Calculated properties

At the DFT (LDA) level, BiSbS₂Te (space group P2/m) shows a formation energy of -0.22 eV per atom.